Calculated properties

| crystal | symmetry | case | theory | remark | result |
|---|---|---|---|---|---|
| Sc₆In₂C | Fm3̄m | - | r²SCAN | - | elastic constant C11 125 GPa; elastic constant C12 51.9 GPa; elastic constant C44 67.9 GPa |
| (111) Cs₂Mg₈Te₉ surface | Pm3̄m | - | r2SCAN+rVV10 | - | surface energy σ 0.33 J/m2 |
| Na₃BiPu₂S₆ | C2/m | - | r²SCAN | - | average partial charge on sodium by Bader partitioning 0.87 e; average partial charge on bismuth by Bader partitioning 1.38 e; average partial charge on plutonium by Bader partitioning 1.82 e; average partial charge on sulfur by Bader partitioning -1.27 e |
| Pt5Ga3 | Cmmm | - | r²SCAN | - | modulus of rigidity 54 GPa; modulus of elasticity 149 GPa |
| Ca₆Bi₂NS | Fm3̄m | - | r2SCAN+rVV10 | - | L* (CIELAB colour) 60; CIELAB a* -2; color parameter b* -14; chroma (C*ab) 14 |
| (010) Mg₂HgCdTe₄ surface | Pmn2₁ | - | r2SCAN+rVV10 | - | surface energy σ 0.29 J/m2 |
| CoPaF₆ | R3̄ | - | r2SCAN+U | - | Co spin moment magnitude (with SOC) 2.65 μ_B; Pa spin moment magnitude (with SOC) 0.76 μ_B; total spin magnetic moment with spin-orbit coupling 3.94 μB per formula unit |
| NaThON | R-3m | - | r²SCAN | - | energy spacing of the two uppermost valence bands 1.32 eV |
| CaLaCuTe₃ | Cmcm | - | r2SCAN+rVV10 | - | theoretical smallest direct gap including spin–orbit coupling (SOC) 1.06 eV |
| ZrPtGa | P6̄2c | - | PBEsol + spin-orbit coupling | - | λ 0.36; relative contribution of the three lowest phonon branches to λ 17 %; superconducting Tc 0.00 K; anisotropic superconducting transition temperature 0.11 K; electronic specific heat coefficient γ including electron-phonon enhancement 3.2 mJ/(K² mol of formula units); sum of the spin-up and spin-down DOS at the Fermi energy 0.33 per eV per atom |
| (112̄0) CrMo₃C₂N₂ surface | P3m1 | 5.6 Å thick film | r²SCAN | - | mean nearest-neighbour distance 2.015 Å; z_max − z_min of the slab's atomic positions 4.228 Å; shortest interatomic distance 1.948 Å |
| C₁₄H₉IN₄O₂ | P2₁ | - | r2SCAN+rVV10 | - | energy above the ground-state hull 423 meV per atom; crystal binding energy relative to isolated atoms 5.10 eV/atom; density 1.99 g/cm³; formation enthalpy with spin-orbit coupling 0.074 eV/atom |
| CaCuP₂O₇ | P2₁/c | - | r2SCAN+U | - | mean local plus induced spin moment per Cu atom 1 μ_B |
| LaMgZn₁₁ | C2/m | - | r²SCAN | - | Bader volume averaged over La sites 22.4 Å3; Bader volume averaged over Mg sites 5.8 Å3; Bader volume averaged over Zn sites 16.7 Å3 |
| Sc₆RuTe₂ | P6̄2m | uniaxial strain ∥ [11̄00]: -1.5% | MACE-MPA-0 (machine-learned potential) | - | strain energy per atom 0.896 meV per atom; σ_uniaxial (tensile > 0) -0.869 GPa |
| monolayer SnSe in contact with In(101) | - | - | r2SCAN+rVV10 with HSE06 band edges | this method failed a lab check: a barrier's change between two contacts, against spectra | n-SBH 0.581 eV; p-SBH 0.964 eV |